Compound  Symmetry  Case  Theory  Result
PbSb(BF<sub>4</sub>)F<sub>6</sub>  P1  -  r²SCAN+rVV10  net magnetic moment 0.00 μB/atom
Na<sub>3</sub>Hg<sub>6</sub>Sn<sub>4</sub>F<sub>23</sub>  P1  gap: G0W0, wavelength: 589, thickness: 500  an independent-particle absorption spectrum (r²SCAN, shifted to G0W0's gap)  calculated height of the onset of absorption above the band gap 0.18 eV; refractive index at 589 nm 1.74; birefringence at 589 nm 0.409
AgBi<sub>3</sub>Te<sub>3</sub>S<sub>2</sub>  C2/m  -  GGA-PBE  formation energy -0.22 eV/atom
WMoS<sub>3</sub>Se  Cm  freestanding sheet, 1L nanosheet  r²SCAN+D3(BJ)  cleavage energy 0.45 J/m2
TaW3  Cmmm  -  PET-MAD-S 1.6 (machine-learned potential)  bulk modulus 210 GPa
B2NP  I-42d  +1.5% biaxial strain in the (110) plane  GLLB-SC  hole mass (harmonic mean over directions) 0.778 m_e
sodium tetrachloroferrate  P2<sub>1</sub>2<sub>1</sub>2<sub>1</sub>  -  r²SCAN+rVV10  net magnetic moment 0.00 μB/atom
K<sub>13</sub>Fe<sub>4</sub>O<sub>17</sub>  I-4  -  r²SCAN+U  density 2.61 g/cm³; energy above competing phases 43 meV/atom